Calculated properties

Crystal; Symmetry; Functional; Result
PtICl; Pc; r2SCAN+rVV10; "cell volume V 161.4 Å³; number of formula units Z 2"
Y2Se3; C2/m; PBEsol; "conventional cell volume (Z = 4) 554.9 Å³; volume per atom 27.74 Å³"
Sn3Pb2Si3; Amm2; HISS; "volume of the conventional unit cell 472.3 Å³; number of formula units Z 2"
Ga2Mg2CaN4; Cm; r2SCANh; "volume of the unit cell (18 atoms) 223.2 Å³; volume per atom 12.40 Å³"